{"compound": "polar orthorhombic ZrO2", "system": "+1% biaxial strain in (001), no Poisson relaxation", "method": "r²SCAN", "orientationally averaged effective hole mass (harmonic average) [m_e]": 1.939, "strain energy [meV/atom]": 3.474, "mean in-plane stress σ_∥ (positive = tensile) [GPa]": 4.695}
{"compound": "triclinic Re2Pb5O12", "space_group": "#2", "method": "r²SCAN+rVV10", "mass density [g cm⁻³]": 7.84, "signed distance to the hull of all other phases (positive above) [meV/atom]": 28, "cohesive energy E_c [eV atom⁻¹]": 4.98}
{"compound": "cubic CuLi3Cl4", "space_group": "#221", "method": "r²SCAN", "optical dielectric constant": 3.56, "lowest optical phonon frequency [cm⁻¹]": 33, "highest Γ-point phonon frequency including LO–TO splitting [cm⁻¹]": 346, "Cu vibrational wavenumber (in phase with its own images) [cm⁻¹]": 46}
{"compound": "orthorhombic RhLaSr", "space_group": "#62", "method": "GGA-PBE", "average volume per atom [Å3/atom]": 30}